Calculated properties

Q: What does r2SCAN+rVV10 give for AgTe3 in Im-3m?
A: The one-dimensional rms displacement of Ag atoms at 0 K is 0.053 Å and the one-dimensional rms displacement of Te atoms at 0 K is 0.042 Å.

Task: estimate the DFT (PBEsol) result for a neutral Y vacancy in Y2TiNbGe2 in P-4m2 (24-atom cell).
Answer: average DOS within approximately ±0.4 eV of the Fermi level 0.857 states/eV per atom

Q: What does r2SCAN meta-GGA give for CrFe₁₄Ge in Cmmm, No. 65?
A: The 4p-projected electron count per Ge site in the occupied bands is 3.4 and the EF-referenced center of mass of the occupied Ge 4p partial DOS is -4.61 eV.

Q: What does BLYP give for K₂CuIn₃Se₆ in C2/c, No. 15 (remark: it relaxed far from the starting structure)?
A: The calculated band gap Eg is 0.48 eV.